Simulation summary

crystal	symmetry	functional	volume of the unit cell [Å³]	number of atoms in the cell	volume per atom [Å³]
NbPtNi	Imm2	MACE-MPA-0 (machine-learned potential)	88.61	6	14.77